Computed values

compound  symmetry  system  functional  formation enthalpy [eV per atom]
Hf2Nb2C2SeS  P3m1, trigonal  m/n superlattice, m = 2, n = 2  GGA-PBEsol  -1.11
schafarzikite-type NiSb2O4  -  -  r²SCAN+U  -1.45
Pb2ZrHfO6  P4mm, tetragonal  -  r2SCAN meta-GGA  -2.83
YMoN3  Ama2, orthorhombic  -  DFT-LDA  -1.22
Ba6AgSi2  Immm, orthorhombic  -  r2SCAN meta-GGA  -0.29
Rb3CaMn2Cl9  P-3m1  -  r²SCAN+U+rVV10  -2.14
Ca4AgAuO6  C2/m  1 + 1 superlattice  SevenNet-l3i5 (machine-learned potential)  -1.96
La4ZnSi3  Pmm2  -  r2SCAN meta-GGA  -0.69